Simulation summary

* Hg₂TeS (P4/mmm, No. 123): DFT (PBE) volume of the conventional unit cell (4 atoms) 103.1 Å³, volume per atom 25.78 Å³
* Mo-Ni compound Mo₅Ni (P-6m2, No. 187): PET-OMat-S (machine-learned potential) volume of the unit cell 91.36 Å³, number of atoms in the cell 6, volume per atom 15.23 Å³